{"formula": "Nb4ZnC3", "sg": "P63/mmc", "xc": "r2SCAN meta-GGA", "total magnetic moment per atom [μ_B/atom]": 0.00}
{"formula": "La2AgCu3As4", "sg": "P-4m2", "case": "neutral O interstitial defect, 30-atom supercell", "xc": "r2SCAN meta-GGA", "electronic density of states near the Fermi level (within about 0.4 eV) [states/eV per atom]": 0.193}
{"formula": "Pd4Au3Al", "sg": "I4/mmm", "case": "(100) surface, 6.1 Å film", "xc": "r2SCAN+D3(BJ)", "workfunction [eV]": 5.11}
{"formula": "NaZnCo2F8", "sg": "Cmmm", "xc": "r2SCAN+U", "hole effective mass along [100] [m_e]": 16, "effective mass of holes in the c direction [m_e]": 42}